compound; symmetry; functional; remark; result
hexagonal Y2O2S; P-3m1; DFT (r2SCAN); -; conventional cell volume (Z = 1) 82.20 Å³
Ti2ZrRuN4; P-6m2, #187; hybrid DFT (HSE06); -; "conventional cell volume 82.66 Å³; number of atoms in the cell 8"
Sr3Ir4Sn4; I-43m, #217; r2SCAN+rVV10; -; "conventional cell volume (22 atoms) 528.0 Å³; volume per atom 24.00 Å³"
CuZn3O4; Imm2, #44; SevenNet-0 (machine-learned potential); doubtful: it relaxed to a cell whose proportions differ from the given one's by over 8%; conventional cell volume (16 atoms) 187.4 Å³
Ge2S3Se; P3m1; PBE+D3(BJ); -; conventional cell volume (6 atoms) 119.9 Å³
Bi2TiAlO6; R3, #146; PET-OMat-S (machine-learned potential); -; conventional cell volume (hexagonal axes, 30 atoms) 365.1 Å³
La2BiFeO6; P-6m2, #187; RPBE; -; "conventional cell volume 170.5 Å³; number of formula units Z 1"
HfTiIr4Ga2; Cmmm, #65; PET-OMat-S (machine-learned potential); -; conventional cell volume (16 atoms) 244.1 Å³
BaSrPb6; Fm-3m, #225; DFT (r2SCAN); -; "conventional cell volume 1035 Å³; number of formula units Z 4; volume per atom 32.33 Å³"
MgSi4C4; R-3m, #166; HSEsol; -; "conventional cell volume (hexagonal axes, Z = 3) 288.4 Å³; volume per atom 10.68 Å³"
α-quartz germanium oxide; P3121, #152; DFT (PBEsol); -; "conventional cell volume 122.7 Å³; number of formula units Z 3"
CdGe2SiS5; Cm, #8; DFT (PBE); -; "conventional cell volume 374.7 Å³; number of formula units Z 2"
MgSc3Co2; P4/mmm, #123; hybrid DFT (HSE06); -; "conventional cell volume 113.7 Å³; number of formula units Z 1; volume per atom 18.94 Å³"
Rb3BaMg2Cl9; P-3m1, #164; r2SCAN+rVV10; -; conventional cell volume (15 atoms) 443.0 Å³
polonium(IV) oxide; Fm-3m, #225; DFT (r2SCAN); -; "conventional cell volume 162.1 Å³; number of atoms in the cell 12"
TiSi2N4; I-42d, #122; DFT (PBE); -; conventional cell volume (Z = 4) 301.6 Å³
PtGa6Si2O9; Fm-3m; DFT (r2SCAN); -; "conventional cell volume 828.7 Å³; number of atoms in the cell 72; volume per atom 11.51 Å³"
LiInI2; Pnma, #62; r2SCAN+rVV10; -; "conventional cell volume 566.2 Å³; number of atoms in the cell 16; volume per atom 35.39 Å³"
Pt4NiCu4; I4/mmm, #139; PET-OMat-S (machine-learned potential); -; "conventional cell volume 244.1 Å³; number of atoms in the cell 18"
RbNa2Tl4I7; I4/mmm, #139; hybrid DFT (HSE06); -; "conventional cell volume 1212 Å³; number of atoms in the cell 28; volume per atom 43.29 Å³"
AgCu2Sn; F-43m, #216; DFT (PBEsol); -; "conventional cell volume (Z = 4) 248.2 Å³; volume per atom 15.51 Å³"
Co4Al3Ge; P4/mmm, #123; PET-OMat-S (machine-learned potential); -; conventional cell volume (8 atoms) 94.26 Å³
AlAs2GaN4; I-4, #82; PET-OMat-S (machine-learned potential); -; conventional cell volume (16 atoms) 215.0 Å³
Co2NiGe2; Pmma, #51; revTPSS; -; "conventional cell volume 120.9 Å³; number of formula units Z 2"